Crystal	Space group	Functional	N orbital moment for magnetization along the a axis [μB]
tetragonal iron cobalt palladium nitride (Fe2CoPdN)	#123	r2SCAN with spin–orbit coupling	0.002